RPBE gives 4H-Ge a volume of the conventional unit cell of 196.1 Å³, a number of atoms in the cell of 8 and a volume per atom of 24.51 Å³.
r2SCAN gives LiIrGe2O6 (space group R3) a volume of the conventional unit cell (hexagonal axes, Z = 3) of 288.3 Å³.
optB88-vdW gives CrSi2-type TaGe2 a volume of the conventional unit cell of 150.4 Å³, a number of atoms in the cell of 9 and a volume per atom of 16.71 Å³.
PBE gives cubic perovskite CsHgF3 (space group Pm-3m) a volume of the conventional unit cell of 101.7 Å³ and a number of formula units Z of 1.